Simulation summary

According to r2SCAN+rVV10, Ge₄AsPS₄ in C2/m, #12 has a unit-cell volume (Z = 4) of 860.4 Å³. According to r2SCAN+rVV10, DyMg₃ in Fm-3m, #225 has a unit-cell volume (16 atoms) of 384.3 Å³ and a volume per atom of 24.02 Å³.